DFT results

crystal  space group  theory  result
HfSi<sub>5</sub>N<sub>8</sub>  I-4, no. 82  GFN1-xTB (tight binding)  unit cell volume 309.0 Å³; number of atoms in the cell 28
SrCoRuO<sub>3</sub>(O<sub>2</sub>)  P2<sub>1</sub>/c, no. 14  r²SCAN+U  unit cell volume 395.2 Å³; number of formula units Z 4